Calculated properties

## orthorhombic Zn₃TeSe₂ (space group Imm2)
r2SCAN+rVV10 results
net magnetization: 0.00 Bohr magnetons per atom

## hexagonal CsNi₂In₉ (space group P6/mmm)
r2SCAN+rVV10 results
net magnetization: 0.00 Bohr magnetons per atom

## tetragonal BeSiS₃ (space group I4̄2d)
r2SCAN meta-GGA results
net magnetization: 0.00 Bohr magnetons per atom

## triclinic AgMgF₆ (space group P1̄)
r2SCAN meta-GGA results
net magnetization: 0.00 Bohr magnetons per atom

## ZnInHfN3 (space group P21)
r2SCAN meta-GGA results
net magnetization: 0.00 Bohr magnetons per atom

## rhombohedral ScSnO₂ (space group R3̄m)
r2SCAN meta-GGA results
net magnetization: 0.00 Bohr magnetons per atom

## tetragonal KRa₂Cr₂F₁₁ (space group I4/mmm)
r2SCAN+U results
net magnetization: 0.00 Bohr magnetons per atom

## orthorhombic ScTi₃N₅ (space group Cmcm)
r2SCAN meta-GGA results
net magnetization: 0.00 Bohr magnetons per atom

## orthorhombic Mn₇Co₅Po₂ (space group Amm2)
r2SCAN meta-GGA results
remark: the magnetic order is undecided
net magnetization: 0.00 Bohr magnetons per atom

## orthorhombic Ga₂NbO₅ (space group Pca2₁)
r2SCAN meta-GGA results
net magnetization: 0.00 Bohr magnetons per atom

## VSn3SSe7 (space group P3m1)
r2SCAN+D3(BJ) results
net magnetization: 0.08 Bohr magnetons per atom

## monoclinic MgVS₂ (space group C2/m)
DFT (PBEsol) results
net magnetization: 0.00 Bohr magnetons per atom

## trigonal Cu₆BC₅N₂ (space group P3m1)
r2SCAN+rVV10 results
net magnetization: 0.02 Bohr magnetons per atom

## Co2Be (space group I4/mmm)
r2SCAN meta-GGA results
net magnetization: 0.92 Bohr magnetons per atom

## monoclinic NaFeN (space group P2₁/c)
r2SCAN meta-GGA results
net magnetization: 0.00 Bohr magnetons per atom

## orthorhombic ZnNiGeO₄ (space group Pnma)
r2SCAN+U results
remark: the magnetic order is undecided
net magnetization: 0.29 Bohr magnetons per atom